DFT results

Crystal & Space group & System & Theory & Remark & Result & measured \\
\hline
Ir5Fe2V & Fmm2, no. 42 & - & DFT (r2SCAN) & - & per-atom electron population of the occupied V(3d) states 3.9; occupied V 3d band center relative to the Fermi level -2.39 eV; per-atom electron population of the occupied Fe(3d) states 6.5; occupied Fe 3d band center relative to the Fermi level -3.50 eV; per-atom electron population of the occupied Ir(5d) states 7.9; occupied Ir 5d band center relative to the Fermi level -3.76 eV & - \\
orthorhombic CdP2 & - & missing Cd atom, growth conditions most conducive to defect formation & r²SCAN with HSE06 band edges & further charges may be stable & formation energy (E_F = E_g/2) 1.67 eV & - \\
scheelite-type WBaO4 & - & under an applied pressure of 4.5 GPa & DFT (PBEsol) & - & minimum optical phonon frequency ω_min at the Γ point (imaginary modes negative) 54.08 cm^-1; average ε_∞ 3.736; polarization-averaged long-wavelength refractive index 1.933; birefringence (n_e − n_o) 0.007 & WBaO4 (tetragonal, I41/a) at ambient pressure: refractive index 1.84 (at 1064 nm) \\
In2Mg6Ba & P4/mmm, no. 123 & - & DFT (r2SCAN) & - & ε_2 at 0.5 eV excluding the intraband (Drude) term 55; ε_2 at 0.75 eV excluding the intraband (Drude) term 38; ε_2 at 1 eV excluding the intraband (Drude) term 30; ε_2 at 1.25 eV excluding the intraband (Drude) term 55; ε_2 at 1.5 eV excluding the intraband (Drude) term 31; ε_2 at 2 eV excluding the intraband (Drude) term 18 & - \\
rock-salt InP & Fm-3m, no. 225 & +0.8% axial strain in the [110] direction & DFT-LDA & - & density of states N(E) averaged over approximately E_F ± 0.2 eV 0.541 states/eV per atom; average electron speed at the Fermi level 7.611 10⁵ m/s; ΔE vs. the undeformed cell 0.398 meV per atom; uniaxial stress (tension positive) 0.714 GPa & - \\
BiPbPd2 & Cmc21, no. 36 & - & DFT (r2SCAN) & - & resistivity × MFP, worst axis 25.0 ×10⁻¹⁶ Ω m² & - \\
Rb4CuSi2O7 & P-1 & neutral Rb interstitial, 28-atom cell, from the pure elements & WC & doubtful: it includes the strain energy of another functional's geometry & E_f -0.33 eV & - \\
Ni4ZnIn & C2/m & - & DFT (r2SCAN) & - & reflectance at 450 nm 45 %; reflectance at 550 nm 49 %; reflectance at 633 nm 57 %; reflectance at 650 nm 58 % & - \\
LaSrAsS & R3m, no. 160 & applied [11-20]–[0001] shear of +3.6% & DFT (PBEsol) & - & minimum optical phonon frequency ω_min at the Γ point (imaginary modes negative) 92.97 cm^-1 & - \\
Ca3Ti2O7 & Cmc21 & interstitial Ti & r²SCAN with HSE06 band edges & further charges may be stable & (4+/3+) CTL above the VBM 3.90 eV & - \\
Al3Ga4InBa2 & P-4m2, no. 115 & - & DFT (r2SCAN) & - & resistivity × MFP, worst axis 65.8 ×10⁻¹⁶ Ω m² & - \\
C14H12ClN3OS & P-1, no. 2 & - & r²SCAN+rVV10 & - & energy above the hull (EAH) 232 meV per atom; cohesive energy of the solid 5.03 eV/atom; ρ 1.58 g/cm^3 & - \\
Sc8As3NS3 & R-3m, no. 166 & - & DFT (r2SCAN) & - & absorption cross section per unit volume of a small sphere in water from 400 to 700 nm 15 μm²/μm³; absorption cross section per unit volume of a small sphere in water from 700 to 1350 nm 13 μm²/μm³ & - \\
Ga5Pd2Y & Immm, no. 71 & - & DFT (r2SCAN) & - & C44 26.6 GPa; C55 29.7 GPa; C66 34.0 GPa & - \\
τ-Ni21B6Sb2 & - & - & DFT (r2SCAN) & - & B_0 233 GPa & - \\
amorphous Al2O3 with a MoPb overlayer & - & - & r²SCAN with HSE06 band edges & a learned potential made the glass; doubtful & E_F − E_v at the interface 4.16 eV & - \\